Calculated properties

With r2SCAN with HSE06 band edges, we obtain for Er on Ba's site in BaZrF6 (space group Cmme) (remark: further charges may be stable) a non-4f unpaired-electron count for net charge +1 of 0.00 and a non-4f unpaired-electron count for net charge 0 of 1.

With r2SCAN+rVV10 with HSE06 band edges, we obtain for Sm on the Na site in tetragonal NaRbS (space group P4/nmm, No. 129) (remark: further charges may be stable) a non-4f unpaired-electron count for net charge +2 of 0.00 and a non-4f unpaired-electron count for net charge +1 of 1.

Calculations on Dy vacancy in DyBi2O4I (space group P4/mmm) with r2SCAN with HSE06 band edges yield a non-4f unpaired-electron count for net charge -2 of 1 and a non-4f unpaired-electron count for net charge -3 of 0.00.

Calculations on Sm on the Ca site in monoclinic BiCa₂F (space group P2₁/c, No. 14) (crystallographic site 4e, x/a = 0.36, y/b = 0.51, z/c = 0.22) with r2SCAN+rVV10 with HSE06 band edges yield a non-4f unpaired-electron count for net charge +1 of 0.00 and a non-4f unpaired-electron count for net charge 0 of 1.

Calculations on Sm on the Ba site in orthorhombic HfBa₃F₁₀ (space group Cmcm, No. 63) (direct coordinates 0 0.11 0.25, Wyckoff symbol 4c) with r2SCAN with HSE06 band edges (remark: further charges may be stable) yield a non-4f unpaired-electron count for net charge +1 of 0.00, a non-4f unpaired-electron count for net charge 0 of 1, a non-4f unpaired-electron count for net charge -2 of 1 and a non-4f unpaired-electron count for net charge -3 of 0.00.